| Crystal | Space group | Functional | Slope of the CB edge energy vs. temperature at room temperature in a fixed cell [meV/K] | Zero-point renormalization of the conduction band minimum at fixed lattice parameters [meV] | Conduction band edge shift at room temperature (fixed lattice) [meV] |
|---|---|---|---|---|---|
| hexagonal TiZnO3 | - | r²SCAN | -0.28 | -326 | -365 |
| ordered MoTe0.5S1.5 | P3m1 | r²SCAN | -0.13 | -25 | -51 |